formula	space group	case	method	result	experiment
C26H22Br2N2O4	P-1	-	r2SCAN	r²SCAN energy gap without spin-orbit interaction 3.67 eV	-
LaTi4S8	R-3m, rhombohedral	-	HSE06	computed E_gap 0.00 eV	-
MoSi2O6	C2/c, monoclinic	-	r²SCAN+U	maximum local moment m_max 1.09 Bohr magnetons; μ_0M_s 0.21 T; energy of the lowest non-ferromagnetic order relative to the ferromagnetic state 1 meV per magnetic atom	-
Ag5Al	P4/mmm, tetragonal	ε_[100] = +0.75%, uniaxial	PET-OMAD-S (machine-learned potential)	strain-induced change in total energy 0.250 meV atom⁻¹; σ (uniaxial, tension positive) 0.627 GPa	-
VO2	P4_2/m, tetragonal	u: 7.5, double counting: following, kelvin: 600	PBEsol+DMFT at 600 K with U = 7.5 eV, paramagnetic	computed paramagnetic-phase band gap from dynamical mean-field theory 0.5 eV; maximum single-axis long-lived local moment of the paramagnetic phase from DMFT 0.99 Bohr magnetons; maximum root-mean-square z component of the instantaneous local moment in DMFT 1.53 Bohr magnetons	VO2 (P21/c): band gap 0.6 eV (298 K)
Li2MgCl2Br2	Cmmm	-	PBEsol+D3(BJ)	formation energy -2.01 eV per atom	-
diamond cubic Si	Fd-3m, cubic	F_i-V_Si	HSE06	pairing energy (positive = bound) for V_Si^{0} + F_i^{+} ⇌ (V_Si-F_i)^{+} 2.22 eV; pairing energy (positive = bound) for V_Si^{-} + F_i^{+} ⇌ (V_Si-F_i)^{0} 2.56 eV; pairing energy (positive = bound) for V_Si^{0} + F_i^{-} ⇌ (V_Si-F_i)^{-} 2.52 eV	-
Rb4Y3ScS8	R-3m, rhombohedral	-	r²SCAN+rVV10	electron effective mass m* 0.75 m0	-